Simulation summary

Compound, Space group, Functional, Remark, Result
tetragonal CoSe, I4/m, MACE-MPA-0 (machine-learned potential), -, conventional cell volume (16 atoms) 264.4 Å³
tetragonal Ti4Mo2IrCu, P4/mmm, DFT-r2SCAN, -, unit cell volume 119.8 Å³; number of formula units Z 1; volume per atom 14.98 Å³
Ba4O(O2)3, P4mm, DFT-HSE06, -, cell volume V 196.4 Å³; number of formula units Z 1
monoclinic Cr(AsF6)F2, C2/c, r2SCAN+U+rVV10, -, unit-cell volume (40 atoms) 621.6 Å³
orthorhombic Sc3HfSi8, Pmm2, DFT-r2SCAN, -, unit-cell volume 199.8 Å³; number of formula units Z 1; volume per atom 16.65 Å³
monoclinic In10N2As3PSb4, Pm, DFT-PBEsol, -, unit cell volume (Z = 1) 551.7 Å³; volume per atom 27.59 Å³
FePtNi, C2, DFT-PBEsol, -, cell volume V 149.4 Å³; number of atoms in the cell 12
monoclinic Pb3Hg3SeTe2S3, Cm, DFT-r2SCAN, -, volume of the unit cell 745.0 Å³; number of atoms in the cell 24
double perovskite LiLa2RuO6, -, PET-OMat-S (machine-learned potential), not the ground state, unit cell volume 252.1 Å³; number of formula units Z 2; volume per atom 12.61 Å³
rhombohedral ordered Sn3.5Si2.5C, R3m, HISS, -, cell volume V (hexagonal axes) 960.0 Å³; number of atoms in the cell 42
triclinic Al3NbO6, P1, DFT-r2SCAN, -, cell volume V 598.8 Å³; number of formula units Z 6
trigonal PdTeSe, P3m1, optB86b-vdW, -, cell volume V (3 atoms) 66.33 Å³